Q: What does r2SCAN give for BiTiRuO₆ (bismuth titanium ruthenium oxide) in P312, no. 149 (300 K)?
A: The a-axis phonon thermal conductivity κ_ph is 2.8 W/(m·K), the κ_L along b is 2.8 W/(m·K) and the κ_L,c is 2.3 W/(m·K).

Q: What does r2SCAN+rVV10 give for ZnIr₂Te₄ (zinc iridium telluride) in Fd3̄m, no. 227 (300 K)?
A: The lattice component of thermal conductivity (κ_l) is 13 W/(m·K), the κ_L (isotopically pure) is 14 W/(m·K), the κ_L at 100 nm grain size is 5.1 W/(m·K), the lattice thermal diffusivity α_L is 8.3 mm²/s, the C_V/V is 1.58 MJ/(m³ K) and the heat-capacity-weighted anharmonic phonon linewidth as a percentage of frequency is 0.43.

Task: estimate the r2SCAN result for Dy₃GaS₆ (dysprosium gallium sulfide) in Cmc2₁, no. 36 (300 K).
Answer: lattice component of thermal conductivity (κ_l) 3.3 W/(m·K), κ_L (isotopically pure) 3.3 W/(m·K), κ_L at 100 nm grain size 1.9 W/(m·K), lattice thermal diffusivity α_L 2.0 mm²/s, C_V/V 1.67 MJ/(m³ K) and heat-capacity-weighted anharmonic phonon linewidth as a percentage of frequency 1.6

Q: What does r2SCAN give for ordered TiGe₀.₅Si₁.₅ in C222₁, no. 20 (600 K) (remark: metallic, and in good metals electrons carry most of the heat; by r2SCAN, their part is 58 W/(m K) at 300 K; the lattice part leaves out scattering by electrons, so may be too high)?
A: The a-axis phonon thermal conductivity κ_ph is 4.7 W/(m·K), the κ_L along b is 5.2 W/(m·K) and the κ_L,c is 6.4 W/(m·K).

Q: What does r2SCAN give for β-boron oxide in Cmc2₁, no. 36 (600 K)?
A: The a-axis phonon thermal conductivity κ_ph is 42 W/(m·K), the κ_L along b is 35 W/(m·K) and the κ_L,c is 41 W/(m·K).

Q: What does r2SCAN+U give for Ba₃HfV₂O₉ (barium hafnium vanadium oxide) in C2, no. 5 (600 K)?
A: The a-axis phonon thermal conductivity κ_ph is 2.7 W/(m·K), the κ_L along b is 2.8 W/(m·K) and the κ_L,c is 2.8 W/(m·K).

Task: estimate the r2SCAN+U result for MnH2P2O7 in C2/c (at 300 K).
Answer: a-axis phonon thermal conductivity κ_ph 3.2 W/(m·K), κ_L along b 2.7 W/(m·K) and κ_L,c 2.5 W/(m·K)

Q: What does r2SCAN+U give for PrCrTeO₆ in P3̄1c, no. 163 (600 K)?
A: The a-axis phonon thermal conductivity κ_ph is 4.2 W/(m·K), the κ_L along b is 4.2 W/(m·K) and the κ_L,c is 3.4 W/(m·K).